{"formula": "AlCu2Ag", "sg": "P-6m2", "xc": "GGA-PBEsol", "formation energy [eV per atom]": 0.21}